Computed values

We ran GGA-PBEsol on the (100) surface of Pd5Ni2 (space group I4/mmm) (4.0 Å film) and found that its ⟨dNN⟩ is 2.488 Å, its film thickness (nucleus to nucleus) is 2.819 Å and its minimum distance between any two atoms is 2.300 Å.